Computed values

crystal, symmetry, method, result, observed
helvine (Be3Mn4Si3O12S), -, r2SCAN+U, E_hull 0.0 meV atom⁻¹; density 3.23 g cm⁻³, density = 3.32 g/cm³ (helvite)
Cu3SnS4, P-43m, r²SCAN, 11 component of the elastic stiffness tensor in Voigt notation 104 GPa; 12 component of the elastic stiffness tensor in Voigt notation 69.3 GPa; 44 component of the elastic stiffness tensor in Voigt notation 41.9 GPa, -
lanthanum copper zirconium oxide La2CuZrO6, "P21/m, no. 11", HSE06, size of the largest magnetic moment inside any copper atomic sphere 0.70 μB, -
SnHg4Se4Te, "R3m, no. 160", r²SCAN, calculated band-gap energy 0.0 eV, -